First-principles data

CrRh2Se4 (C2/m) by r²SCAN => Cr 3d projected DOS at the Fermi level (states/eV per Cr atom) 0.45, Rh 4d projected DOS at the Fermi level (states/eV per Rh atom) 0.26, Se 4p projected DOS at the Fermi level (states/eV per Se atom) 0.14
Bi3O6Sc (P21/c), negative charge carriers (e⁻) by HSE06 + spin-orbit coupling => maximum PF/τ at 300 K 7.7 ×10¹⁰ W/(m K² s), maximum PF/τ at 600 K 18 ×10¹⁰ W/(m K² s), maximum PF/τ at 900 K 28 ×10¹⁰ W/(m K² s)